Computed values

Compound; Space group; Functional; Result
C15 LuRh2; Fd-3m; r2SCAN meta-GGA; "modulus of elasticity in shear 74.3 GPa; Young's modulus (Y) 196 GPa; transverse contraction ratio 0.32; mass per unit volume 12.4 g/cm³; incompressibility K 179 GPa; elastic anisotropy index Aᵁ 0.34"
Y2CoPtAl4; Amm2; r2SCAN meta-GGA; "modulus of elasticity in shear 54.8 GPa; Young's modulus (Y) 139 GPa; transverse contraction ratio 0.27; mass per unit volume 6.06 g/cm³; incompressibility K 98.0 GPa; elastic anisotropy index Aᵁ 0.63"
ErPSe4; P-1; r2SCAN meta-GGA; "modulus of elasticity in shear 9 GPa; Young's modulus (Y) 22 GPa"
cubic Al6 O13 Pb4; I-43m; r2SCAN meta-GGA; "modulus of elasticity in shear 23 GPa; Young's modulus (Y) 63 GPa"
tetragonal Ga4 Ir3 Rh1; P4/mmm; r2SCAN meta-GGA; "modulus of elasticity in shear 63.6 GPa; Young's modulus (Y) 175 GPa; transverse contraction ratio 0.38; mass per unit volume 14.4 g/cm³; incompressibility K 236 GPa; elastic anisotropy index Aᵁ 0.35"
rhombohedral P1 S3 Sc8 Te4; R-3m; r2SCAN meta-GGA; "modulus of elasticity in shear 52.0 GPa; Young's modulus (Y) 129 GPa; transverse contraction ratio 0.24; mass per unit volume 4.82 g/cm³; incompressibility K 83.6 GPa; elastic anisotropy index Aᵁ 0.54"
hexagonal Ir1 Sn1 Yb1; P-62m; r2SCAN meta-GGA; "modulus of elasticity in shear 37.7 GPa; Young's modulus (Y) 102 GPa; transverse contraction ratio 0.35; mass per unit volume 12.9 g/cm³; incompressibility K 115 GPa; elastic anisotropy index Aᵁ 0.57"
tetragonal As2 Ba1 Cr2; I4/mmm; DFT (PBEsol); "modulus of elasticity in shear 34 GPa; Young's modulus (Y) 87 GPa"